Calculated properties

Within r2SCAN, Na2Cu2B12O21 [C2/c] is found to have an E_f of -2.38 eV atom⁻¹. YNiSn3 [Pbcm] was studied in r2SCAN, where its E_f equals -0.42 eV atom⁻¹. Bi4Si3O12 (bismuth orthosilicate) [I-43d] was studied in r2SCAN, where its E_f equals -2.18 eV atom⁻¹. HfTa3C4 [P-3m1] was studied in r2SCAN, where its E_f equals -0.76 eV atom⁻¹. Within r2SCAN, AuSn [Fddd] is found to have an E_f of -0.09 eV atom⁻¹. Experimentally, AuSn (nickel arsenide structure, P63/mmc) has a formation enthalpy of -31 kJ/mol, or -0.16 eV/atom. Within MACE-MPA-0 (machine-learned potential), Pt2ZrTeSe5 [Cm] is found to have an E_f of -0.61 eV atom⁻¹. Within optB88-vdW, Bi3Sb2Se [Immm] is found to have an E_f of -0.01 eV atom⁻¹. Within r2SCAN, Tl2Ra3O5Cl2 [I4/mmm] is found to have an E_f of -2.01 eV atom⁻¹. Rb6Al3H4F11 [P-42m] was studied in r2SCAN, where its E_f equals -2.65 eV atom⁻¹. Within r2SCAN, Lu2Zn2O5 [P42/m] is found to have an E_f of -2.73 eV atom⁻¹. Na3WO5 [P21/c] was studied in r2SCAN+U, where its E_f equals -1.95 eV atom⁻¹. Within r2SCAN, Ca3Pt2Ag [P4/mmm] is found to have an E_f of -0.75 eV atom⁻¹. Within rSCAN, TaIr [Pnma] (remark: doubtful: it relaxed to a cell whose proportions differ from the given one's by over 8%) is found to have an E_f of -0.65 eV atom⁻¹. Sc2CrMn2Fe [C2/m] was studied in MACE-MPA-0 (machine-learned potential), where its E_f equals -0.15 eV atom⁻¹. Within r2SCAN, YSc3In4 [Pmma] is found to have an E_f of -0.54 eV atom⁻¹. K2Sn2Ge2O7 [P-3m1] was studied in r2SCAN, where its E_f equals -1.82 eV atom⁻¹.